Computed values

## iron monoboride [No. 187], uniaxial strain ∥ [11̄00]: +1.5%, transverse dimensions constant
DFT (r2SCAN) results
electronic DOS in a window of about ±0.2 eV centered on the Fermi energy: 0.418 states/eV per atom
mean Fermi velocity ⟨vF⟩: 3.833 10⁵ m/s
strain energy per atom: 2.726 meV/atom
uniaxial stress σ (positive in tension): 7.110 GPa

## Hf5Bi4 [I4/m]
hybrid DFT (HSE06) results
electronic DOS in a window of about ±0.2 eV centered on the Fermi energy: 0.724 states/eV per atom

## VAu8 [I4/mmm], (001) surface, 4.0 Å film
DFT-PBEsol results
remark: not the ground state
electronic DOS in a window of about ±0.2 eV centered on the Fermi energy: 0.809 states/eV per atom
largest on-site spin moment: 2.408 Bohr magnetons

## TiPd₃ [No. 59], (001) in-plane biaxial strain of +3%
LAK results
remark: doubtful: the average over energy may be far from the value at the Fermi level itself, and can even change the other way
electronic DOS in a window of about ±0.2 eV centered on the Fermi energy: 0.536 states/eV per atom

## CrRh₂ [No. 194]
SCAN+rVV10 results
electronic DOS in a window of about ±0.2 eV centered on the Fermi energy: 0.718 states/eV per atom

## HfZrTa₂Si₂ [No. 42]
hybrid DFT (HSE06) results
electronic DOS in a window of about ±0.2 eV centered on the Fermi energy: 0.442 states/eV per atom

## NiRu₂ [No. 164], same cell size and shape as NiCu₂
DFT-PBEsol results
electronic DOS in a window of about ±0.2 eV centered on the Fermi energy: 1.229 states/eV per atom
mean Fermi velocity ⟨vF⟩: 4.024 10⁵ m/s
directionally averaged bare plasma frequency: 8.541 eV
basal-plane Drude plasma energy ħω_p: 9.137 eV
unscreened plasma frequency along c: 7.203 eV
directionally averaged resistivity–mean free path product: 3.822 10⁻¹⁶ Ω m²

## Sr₂Y [No. 139], same cell size and shape as Sr₂Ca
rSCAN results
remark: doubtful
electronic DOS in a window of about ±0.2 eV centered on the Fermi energy: 2.046 states/eV per atom

## Ni₂CoCuSn₄ [No. 164], same cell size and shape as Ni₂AuCuSn₄
DFT-PBEsol results
electronic DOS in a window of about ±0.2 eV centered on the Fermi energy: 0.676 states/eV per atom

## Ca₂CoNiIn₄ [No. 38]
DFT (LDA) results
electronic DOS in a window of about ±0.2 eV centered on the Fermi energy: 0.674 states/eV per atom

## Pd6SbTe2 [I4mm]
DFT (r2SCAN) results
electronic DOS in a window of about ±0.2 eV centered on the Fermi energy: 0.487 states/eV per atom

## ZnNbF₆ [No. 149], under 15 GPa pressure
DFT-PBEsol results
electronic DOS in a window of about ±0.2 eV centered on the Fermi energy: 1.131 states/eV per atom

## CrCo4 [I4/m]
DFT-PBEsol results
remark: doubtful
electronic DOS in a window of about ±0.2 eV centered on the Fermi energy: 1.446 states/eV per atom
near-EF spin polarization: -22.99 %
largest on-site spin moment: 1.067 Bohr magnetons

## Rh₂CoAgAl₄ [No. 166]
DFT (r2SCAN) results
electronic DOS in a window of about ±0.2 eV centered on the Fermi energy: 0.500 states/eV per atom

## Ru3CoNi2 [Pmmm], on the lattice of Fe3CoNi2
DFT (r2SCAN) results
electronic DOS in a window of about ±0.2 eV centered on the Fermi energy: 0.974 states/eV per atom
near-EF spin polarization: -7.74 %
largest on-site spin moment: 1.429 Bohr magnetons

## Sc6Cu5Zn [Cmmm], (010) surface, 13.7 Å film
DFT (r2SCAN) results
electronic DOS in a window of about ±0.2 eV centered on the Fermi energy: 0.786 states/eV per atom

## WMo₂Ni₂ [No. 107]
DFT (r2SCAN) results
electronic DOS in a window of about ±0.2 eV centered on the Fermi energy: 0.324 states/eV per atom

## La₂AgIn₃ [No. 156], under 4.5 GPa pressure
DFT (r2SCAN) results
electronic DOS in a window of about ±0.2 eV centered on the Fermi energy: 0.163 states/eV per atom

## Mg₂Zn₃Al [No. 166], (0001) in-plane biaxial strain of +1.6%
AM05 results
electronic DOS in a window of about ±0.2 eV centered on the Fermi energy: 0.336 states/eV per atom

## Nb2GaC MAX phase [P63/mmc]
hybrid DFT (HSE06) results
electronic DOS in a window of about ±0.2 eV centered on the Fermi energy: 0.339 states/eV per atom

## Ti₂FeIr₂PdAl₂ [No. 115], (001) in-plane biaxial strain of +2%
r2SCAN+SOC results
electronic DOS in a window of about ±0.2 eV centered on the Fermi energy: 0.451 states/eV per atom
largest on-site spin moment: 1.578 Bohr magnetons
largest absolute orbital contribution to an atom's magnetic moment: 0.013 Bohr magnetons

## PtCuAl₆ [No. 123]
DFT (r2SCAN) results
electronic DOS in a window of about ±0.2 eV centered on the Fermi energy: 0.340 states/eV per atom

## In₄BSb₅ [No. 166]
hybrid DFT (HSE06) results
electronic DOS in a window of about ±0.2 eV centered on the Fermi energy: 0.471 states/eV per atom

## Hf4InGaO2 [P-6m2]
r2SCAN-L results
electronic DOS in a window of about ±0.2 eV centered on the Fermi energy: 0.576 states/eV per atom

## Ta₂VPt [No. 123]
hybrid DFT (HSE06) results
electronic DOS in a window of about ±0.2 eV centered on the Fermi energy: 0.658 states/eV per atom
mean Fermi velocity ⟨vF⟩: 4.742 10⁵ m/s

## ScPtGe [Pnma], (001) surface, 7.4 Å film
DFT (r2SCAN) results
electronic DOS in a window of about ±0.2 eV centered on the Fermi energy: 0.470 states/eV per atom

## RuPdNi₂ [No. 123]
WC results
electronic DOS in a window of about ±0.2 eV centered on the Fermi energy: 1.754 states/eV per atom
mean Fermi velocity ⟨vF⟩: 2.562 10⁵ m/s

## ScTi₃Bi₂P₂ [No. 156]
DFT (r2SCAN) results
electronic DOS in a window of about ±0.2 eV centered on the Fermi energy: 0.646 states/eV per atom

## Cd3Zn2S4Se [Imm2]
SOGGA results
electronic DOS in a window of about ±0.2 eV centered on the Fermi energy: 0.188 states/eV per atom

## TiVSi [No. 129], uniaxial strain ε = +2% along [100]
DFT (LDA) results
electronic DOS in a window of about ±0.2 eV centered on the Fermi energy: 0.505 states/eV per atom
strain energy per atom: -0.221 meV/atom
uniaxial stress σ (positive in tension): -0.367 GPa

## ZrZn₂Si [No. 123], same cell size and shape as TiZn₂Si
optB88-vdW results
electronic DOS in a window of about ±0.2 eV centered on the Fermi energy: 0.235 states/eV per atom
mean Fermi velocity ⟨vF⟩: 8.583 10⁵ m/s

## VIr3 [Pm-3m], (311) surface, 3.4 Å film
hybrid DFT (HSE06) results
electronic DOS in a window of about ±0.2 eV centered on the Fermi energy: 0.738 states/eV per atom